| crystal | symmetry | system | method | remark | result |
|---|---|---|---|---|---|
| amorphous LaAlO3 | - | interstitial C, mean over sites | HSE06 | this method failed its lab check; a learned potential made the glass | (-1/+1) defect level above the top of the valence band 3.57 eV; (-1/+1) defect level below the bottom of the conduction band 1.70 eV; (-3/-1) defect level above the top of the valence band 4.02 eV; (-3/-1) defect level below the bottom of the conduction band 1.25 eV; (-4/-2) defect level above the top of the valence band 3.91 eV; (-4/-2) defect level below the bottom of the conduction band 1.36 eV |
| tetragonal lithium scandate | I41/amd | vacant O site | HSE06 | further charges may be stable | (+1/+2) defect level above the top of the valence band 3.32 eV; (+1/+2) defect level below the bottom of the conduction band 2.43 eV; (0/+1) defect level above the top of the valence band 4.26 eV; (0/+1) defect level below the bottom of the conduction band 1.50 eV |
| amorphous O-Ga (40 at.% Ga, balance O) | - | Gd atom occupying a Ga site, site-averaged | HSE06 | this method failed its lab check; a learned potential made the glass | (0/+1) defect level above the top of the valence band 0.69 eV; (0/+1) defect level below the bottom of the conduction band 3.06 eV |
| AgInS2 | R-3m | interstitial H | DD-RSH-CAM | - | (0/+1) defect level above the top of the valence band 1.15 eV; (0/+1) defect level below the bottom of the conduction band 0.01 eV |
| orthorhombic ordered Hg0.5Zn0.5Se | Pna21 | interstitial Se | r²SCAN+rVV10 with HSE06 band edges | - | (+1/+2) defect level above the top of the valence band 0.17 eV; (+1/+2) defect level below the bottom of the conduction band 0.90 eV; (0/+1) defect level above the top of the valence band 0.34 eV; (0/+1) defect level below the bottom of the conduction band 0.73 eV |
| orthorhombic ZnTmCsTe3 | Cmcm | F atom occupying a Te lattice site, on the 8f position with (x, y, z) = (0, 0.38, 0.55) | HSE06 | 4f levels left out | (-1/+1) defect level above the top of the valence band 1.50 eV; (-1/+1) defect level below the bottom of the conduction band 0.59 eV |
| trigonal Bi2Ca2Se5 | P-3m1 | vacant Bi site | HSE06 | further charges may be stable | (-3/+1) defect level above the top of the valence band 0.67 eV; (-3/+1) defect level below the bottom of the conduction band 0.77 eV |
| tetragonal Ga2ZnSiAs4 | I-42m | Sn atom occupying a Ga lattice site | HSE06 | - | (0/+1) defect level above the top of the valence band 1.68 eV; (0/+1) defect level below the bottom of the conduction band 0.00 eV |
| baddeleyite-type hafnium oxide | - | interstitial Li atom complexed with an Al atom occupying a Hf lattice site | HSE06 | - | (0/+1) defect level above the top of the valence band 0.63 eV; (0/+1) defect level below the bottom of the conduction band 5.06 eV |
| trigonal SnAlSbO6 | P-31c | Mn atom occupying a Sn lattice site | HSE06 | further charges may be stable | (0/+1) defect level above the top of the valence band 0.13 eV; (0/+1) defect level below the bottom of the conduction band 3.44 eV; (-1/0) defect level above the top of the valence band 1.72 eV; (-1/0) defect level below the bottom of the conduction band 1.84 eV; (-2/-1) defect level above the top of the valence band 3.05 eV; (-2/-1) defect level below the bottom of the conduction band 0.51 eV |
| α-quartz SiO2 | P3221 | Bi on Si's site | HSE06 | - | (0/+1) defect level above the top of the valence band 1.93 eV; (0/+1) defect level below the bottom of the conduction band 5.88 eV; (-1/0) defect level above the top of the valence band 3.41 eV; (-1/0) defect level below the bottom of the conduction band 4.40 eV |
| anatase titanium dioxide | - | interstitial Ag atom | r²SCAN with HSE06 band edges | further charges may be stable | (+2/+3) defect level above the top of the valence band 1.68 eV; (+2/+3) defect level below the bottom of the conduction band 1.96 eV; (+1/+2) defect level above the top of the valence band 1.95 eV; (+1/+2) defect level below the bottom of the conduction band 1.69 eV |
| amorphous O-Zr-Al (18.2 at.% Zr and 18.2 at.% Al, balance O) | - | Sn atom occupying an Al site, site-averaged | r²SCAN | the same calculation in HSE06 failed its lab check; a learned potential made the glass | (0/+1) defect level above the top of the valence band 3.02 eV; (-1/0) defect level above the top of the valence band 2.36 eV; (-1/+1) defect level above the top of the valence band 2.69 eV |
| monoclinic lanthanum orthoantimonate | P21/c | Eu atom occupying a La lattice site | r²SCAN with HSE06 band edges | - | (0/+1) defect level above the top of the valence band 0.86 eV; (0/+1) defect level below the bottom of the conduction band 4.10 eV; (-1/0) defect level above the top of the valence band 3.53 eV; (-1/0) defect level below the bottom of the conduction band 1.43 eV |
| Ba2Si3O8 | P21 | Cl on O's site, site 2a at 0.5 0.36 0.71 | DD-RSH-CAM | - | (-1/+1) defect level above the top of the valence band 5.34 eV; (-1/+1) defect level below the bottom of the conduction band 3.42 eV |
| cubic ordered Cd0.125Zn0.875Se | F-43m | N atom occupying a Se lattice site, Wyckoff position 16e at (0.87, 0.87, 0.87) | HSE06 | - | (-1/0) defect level above the top of the valence band 0.12 eV; (-1/0) defect level below the bottom of the conduction band 2.09 eV |
| orthorhombic molybdenum trioxide | - | interstitial Cu atom | HSE06 | further charges may be stable | (+2/+3) defect level above the top of the valence band 0.00 eV; (+2/+3) defect level below the bottom of the conduction band 3.54 eV; (+1/+2) defect level above the top of the valence band 2.23 eV; (+1/+2) defect level below the bottom of the conduction band 1.32 eV |
| cubic ordered Ba0.25Sr0.75F2 | Pm-3m | Ba-on-Sr antisite | r²SCAN with HSE06 band edges | - | (-1/0) defect level above the top of the valence band 8.52 eV; (-1/0) defect level below the bottom of the conduction band 0.10 eV |
| InAlN2 | Pna21 | Si on Al's site | DD-RSH-CAM | - | (0/+1) defect level above the top of the valence band 3.15 eV; (0/+1) defect level below the bottom of the conduction band 0.03 eV |
| clinobarylite (Be2BaSi2O7) | - | vacant Ba site | r²SCAN with HSE06 band edges | - | (-2/-1) defect level above the top of the valence band 2.29 eV; (-2/-1) defect level below the bottom of the conduction band 5.34 eV |
| monoclinic lanthanum diarsenide | P21/c | interstitial H atom | HSE06 | - | (0/+1) defect level above the top of the valence band 0.39 eV; (0/+1) defect level below the bottom of the conduction band 0.01 eV |
| α-lithium orthoborate | - | Ge atom occupying a B lattice site | r²SCAN with HSE06 band edges | further charges may be stable | (-1/+1) defect level above the top of the valence band 4.02 eV; (-1/+1) defect level below the bottom of the conduction band 3.25 eV |
| aluminum nitride | - | O atom occupying a N lattice site complexed with a B atom occupying an Al lattice site | r²SCAN | - | (0/+1) defect level above the top of the valence band 4.11 eV; (-1/0) defect level above the top of the valence band 4.55 eV |
| Ba2InTaO6 | Fm-3m | interstitial H | r²SCAN with HSE06 band edges | further charges may be stable | (-1/+1) defect level above the top of the valence band 4.08 eV; (-1/+1) defect level below the bottom of the conduction band 1.80 eV |